DFT results

r2SCAN with HSE06's shift predicts that AsTeSe glass (atomic ratio As:Te:Se = 5:59:36) (remark: a learned potential made the glass) has a n at 1550 nm of 4.356.

r2SCAN with HSE06's shift gives amorphous Ge43As27Te16Se14 (remark: a learned potential made the glass) a n at 1550 nm of 4.304.

r2SCAN with HSE06's shift gives GaGeTeSe glass (atomic ratio Ga:Ge:Te:Se = 23:8:48:21) (remark: a learned potential made the glass) a n at 1550 nm of 3.736.

r2SCAN with HSE06's shift predicts that GaGeAsSe glass (atomic ratio Ga:Ge:As:Se = 17:26:26:31) (remark: a learned potential made the glass) has a n at 1550 nm of 3.737.

r2SCAN with HSE06's shift gives GeSbTe glass (atomic ratio Ge:Sb:Te = 11:51:38) (remark: a learned potential made the glass) a n at 1550 nm of 5.899.

r2SCAN with HSE06's shift gives GeAsTe glass (atomic ratio Ge:As:Te = 23:42:35) (remark: a learned potential made the glass) a n at 1550 nm of 4.239.

r2SCAN with HSE06's shift predicts that GeSbTe glass (atomic ratio Ge:Sb:Te = 34:36:30) (remark: a learned potential made the glass) has a n at 1550 nm of 5.415.

r2SCAN with HSE06's shift predicts that GeSbTe glass (atomic ratio Ge:Sb:Te = 16:48:36) (remark: a learned potential made the glass) has a n at 1550 nm of 5.260.

r2SCAN with HSE06's shift predicts that GaAsSe glass (atomic ratio Ga:As:Se = 30:21:49) (remark: a learned potential made the glass) has a n at 1550 nm of 2.741.

r2SCAN with HSE06's shift predicts that InGeSe glass (atomic ratio In:Ge:Se = 20:49:31) (remark: a learned potential made the glass) has a n at 1550 nm of 4.365.

r2SCAN with HSE06's shift gives GeSbTe glass (atomic ratio Ge:Sb:Te = 10:8:82) (remark: a learned potential made the glass) a n at 1550 nm of 4.788.

r2SCAN with HSE06's shift gives amorphous Ge35Te65 (remark: a learned potential made the glass) a n at 1550 nm of 4.649.

r2SCAN with HSE06's shift gives amorphous As14Sn11Te75 (remark: a learned potential made the glass) a n at 1550 nm of 4.966.

r2SCAN with HSE06's shift gives GeAsTeS glass (atomic ratio Ge:As:Te:S = 36:21:25:18) (remark: a learned potential made the glass) a n at 1550 nm of 3.949.

r2SCAN with HSE06's shift predicts that InGeTe glass (atomic ratio In:Ge:Te = 13:49:38) (remark: a learned potential made the glass) has a n at 1550 nm of 4.775.

r2SCAN with HSE06's shift gives GeTeSe glass (atomic ratio Ge:Te:Se = 46:28:26) (remark: a learned potential made the glass) a n at 1550 nm of 4.155.